Simulation summary

Q: What does r2SCAN give for NaSr2Ge2 (space group P4/mbm, #127) (spin-orbit: if heavy)?
A: The line resistivity at 8 nm linewidth and 300 K (square cross-section, r2SCAN with any spin-orbit coupling correction) is 32.8 μΩ-cm.